r²SCAN+rVV10 and r²SCAN gives Ta₃SBr₇ (Cm) a Raman shift of the strongest line of 249 cm⁻¹, an integrated intensity of the strongest Raman line as a percentage of the total of 36, a Raman scattering efficiency of the most intense mode of 2400 ×10⁻⁹ per cm per sr, a Raman scattering efficiency integrated over the whole spectrum of 6700 ×10⁻⁹ per cm per sr and an average electronic permittivity εel of 5.96.
r²SCAN+rVV10 and r²SCAN gives Zn₂MgTe₃ (Cc) a Raman shift of the strongest line of 75 cm⁻¹, an integrated intensity of the strongest Raman line as a percentage of the total of 19, a Raman scattering efficiency of the most intense mode of 36 ×10⁻⁹ per cm per sr, a Raman scattering efficiency integrated over the whole spectrum of 190 ×10⁻⁹ per cm per sr and an average electronic permittivity εel of 6.72.
DFT-r2SCAN predicts that lutetium carbodiimide (Lu₂(CN₂)₃) (R32) has a Raman shift of the strongest line of 172 cm⁻¹, an integrated intensity of the strongest Raman line as a percentage of the total of 26, a Raman scattering efficiency of the most intense mode of 240 ×10⁻⁹ per cm per sr, a Raman scattering efficiency integrated over the whole spectrum of 920 ×10⁻⁹ per cm per sr and an average electronic permittivity εel of 3.65.
DFT-r2SCAN predicts that Ag3PdF7 (Cm) has a Raman shift of the strongest line of 451 cm⁻¹, an integrated intensity of the strongest Raman line as a percentage of the total of 55, a Raman scattering efficiency of the most intense mode of 160000 ×10⁻⁹ per cm per sr, a Raman scattering efficiency integrated over the whole spectrum of 300000 ×10⁻⁹ per cm per sr and an average electronic permittivity εel of 6.32.
r²SCAN+rVV10 and r²SCAN predicts that Cd₂HgSeS₂ (Cmc2₁) has a Raman shift of the strongest line of 50 cm⁻¹, an integrated intensity of the strongest Raman line as a percentage of the total of 13, a Raman scattering efficiency of the most intense mode of 130 ×10⁻⁹ per cm per sr, a Raman scattering efficiency integrated over the whole spectrum of 1000 ×10⁻⁹ per cm per sr and an average electronic permittivity εel of 6.80.
DFT-r2SCAN predicts that half-Heusler NiScSb has a Raman shift of the strongest line of 200 cm⁻¹, an integrated intensity of the strongest Raman line as a percentage of the total of 62, a Raman scattering efficiency of the most intense mode of 3500 ×10⁻⁹ per cm per sr, a Raman scattering efficiency integrated over the whole spectrum of 5700 ×10⁻⁹ per cm per sr and an average electronic permittivity εel of 16.59.
DFT-r2SCAN predicts that half-Heusler SnPdTi has a Raman shift of the strongest line of 218 cm⁻¹, an integrated intensity of the strongest Raman line as a percentage of the total of 71, a Raman scattering efficiency of the most intense mode of 18000 ×10⁻⁹ per cm per sr, a Raman scattering efficiency integrated over the whole spectrum of 25000 ×10⁻⁹ per cm per sr and an average electronic permittivity εel of 21.70.
DFT-r2SCAN gives chalcopyrite AgAlSe2 (I-42d) a Raman shift of the strongest line of 174 cm⁻¹, an integrated intensity of the strongest Raman line as a percentage of the total of 56, a Raman scattering efficiency of the most intense mode of 1200 ×10⁻⁹ per cm per sr, a Raman scattering efficiency integrated over the whole spectrum of 2100 ×10⁻⁹ per cm per sr and an average electronic permittivity εel of 6.11.
DFT-r2SCAN gives tritin tetraoxide (Sn₃O₄) (P4₂/mbc) a Raman shift of the strongest line of 169 cm⁻¹, an integrated intensity of the strongest Raman line as a percentage of the total of 31, a Raman scattering efficiency of the most intense mode of 630 ×10⁻⁹ per cm per sr, a Raman scattering efficiency integrated over the whole spectrum of 2000 ×10⁻⁹ per cm per sr and an average electronic permittivity εel of 5.15.
DFT-r2SCAN gives NbLaSr₂N₄ (Pmn2₁) a Raman shift of the strongest line of 380 cm⁻¹, an integrated intensity of the strongest Raman line as a percentage of the total of 11, a Raman scattering efficiency of the most intense mode of 210 ×10⁻⁹ per cm per sr, a Raman scattering efficiency integrated over the whole spectrum of 2000 ×10⁻⁹ per cm per sr and an average electronic permittivity εel of 5.54.
DFT-r2SCAN predicts that Ba2Sc2O5 (Pbam) has a Raman shift of the strongest line of 559 cm⁻¹, an integrated intensity of the strongest Raman line as a percentage of the total of 21, a Raman scattering efficiency of the most intense mode of 99 ×10⁻⁹ per cm per sr, a Raman scattering efficiency integrated over the whole spectrum of 470 ×10⁻⁹ per cm per sr and an average electronic permittivity εel of 4.10.
DFT-r2SCAN predicts that Ru2TiSi (Fm-3m) has a Raman shift of the strongest line of 266 cm⁻¹ and an average electronic permittivity εel of 25.67.
DFT-r2SCAN gives elpasolite AlNaRb₂F₆ (Fm3̄m) a Raman shift of the strongest line of 531 cm⁻¹, an integrated intensity of the strongest Raman line as a percentage of the total of 60, a Raman scattering efficiency of the most intense mode of 5.5 ×10⁻⁹ per cm per sr, a Raman scattering efficiency integrated over the whole spectrum of 9.2 ×10⁻⁹ per cm per sr and an average electronic permittivity εel of 2.04.
DFT-r2SCAN predicts that NbY₃O₇ (C222₁) has a Raman shift of the strongest line of 774 cm⁻¹, an integrated intensity of the strongest Raman line as a percentage of the total of 27, a Raman scattering efficiency of the most intense mode of 240 ×10⁻⁹ per cm per sr, a Raman scattering efficiency integrated over the whole spectrum of 880 ×10⁻⁹ per cm per sr and an average electronic permittivity εel of 4.37.
DFT-r2SCAN gives barium indium oxide (Ba₂In₂O₅) (Pmm2) a Raman shift of the strongest line of 584 cm⁻¹, an integrated intensity of the strongest Raman line as a percentage of the total of 55, a Raman scattering efficiency of the most intense mode of 670 ×10⁻⁹ per cm per sr, a Raman scattering efficiency integrated over the whole spectrum of 1200 ×10⁻⁹ per cm per sr and an average electronic permittivity εel of 4.39.
DFT-r2SCAN predicts that CaPt5 (P6/mmm) has a Raman shift of the strongest line of 100 cm⁻¹.
DFT-r2SCAN gives Ba2ZrTiN4 (P4mm) a Raman shift of the strongest line of 779 cm⁻¹, an integrated intensity of the strongest Raman line as a percentage of the total of 20, a Raman scattering efficiency of the most intense mode of 880 ×10⁻⁹ per cm per sr, a Raman scattering efficiency integrated over the whole spectrum of 4500 ×10⁻⁹ per cm per sr and an average electronic permittivity εel of 7.16.
r²SCAN+rVV10 and r²SCAN predicts that CaSr₂BaSb₂O (I4mm) has a Raman shift of the strongest line of 100 cm⁻¹, an integrated intensity of the strongest Raman line as a percentage of the total of 22, a Raman scattering efficiency of the most intense mode of 380 ×10⁻⁹ per cm per sr, a Raman scattering efficiency integrated over the whole spectrum of 1700 ×10⁻⁹ per cm per sr and an average electronic permittivity εel of 7.52.
r²SCAN+rVV10 and r²SCAN gives SrCaTeSe (R3m) a Raman shift of the strongest line of 211 cm⁻¹, an integrated intensity of the strongest Raman line as a percentage of the total of 51, a Raman scattering efficiency of the most intense mode of 30 ×10⁻⁹ per cm per sr, a Raman scattering efficiency integrated over the whole spectrum of 60 ×10⁻⁹ per cm per sr and an average electronic permittivity εel of 5.35.
DFT-r2SCAN predicts that 33R-carborundum (R3m) has a Raman shift of the strongest line of 789 cm⁻¹, an integrated intensity of the strongest Raman line as a percentage of the total of 32, a Raman scattering efficiency of the most intense mode of 49 ×10⁻⁹ per cm per sr, a Raman scattering efficiency integrated over the whole spectrum of 150 ×10⁻⁹ per cm per sr and an average electronic permittivity εel of 6.61. Experimentally, SiC (3C, F-43m) has an electronic permittivity of 6.52 (300 K).
DFT-r2SCAN predicts that dysprosium sesquioxide (Dy₂O₃) (P3̄m1) has a Raman shift of the strongest line of 515 cm⁻¹ and an average electronic permittivity εel of 4.17. Experimentally, Dy2O3 (Ia-3) has an electronic permittivity of 3.42 (optical region, evaporated thin film).
DFT-r2SCAN gives LiNbO3-type zinc metatitanate (R3c) a Raman shift of the strongest line of 580 cm⁻¹, an integrated intensity of the strongest Raman line as a percentage of the total of 26, a Raman scattering efficiency of the most intense mode of 1200 ×10⁻⁹ per cm per sr, a Raman scattering efficiency integrated over the whole spectrum of 4500 ×10⁻⁹ per cm per sr and an average electronic permittivity εel of 5.52.
DFT-r2SCAN predicts that olivine-type ZnEr₂S₄ has a Raman shift of the strongest line of 292 cm⁻¹, an integrated intensity of the strongest Raman line as a percentage of the total of 15, a Raman scattering efficiency of the most intense mode of 120 ×10⁻⁹ per cm per sr, a Raman scattering efficiency integrated over the whole spectrum of 810 ×10⁻⁹ per cm per sr and an average electronic permittivity εel of 5.50.
DFT-r2SCAN gives PtAsP (P213) a Raman shift of the strongest line of 232 cm⁻¹, an integrated intensity of the strongest Raman line as a percentage of the total of 34, a Raman scattering efficiency of the most intense mode of 6900 ×10⁻⁹ per cm per sr, a Raman scattering efficiency integrated over the whole spectrum of 20000 ×10⁻⁹ per cm per sr and an average electronic permittivity εel of 19.79.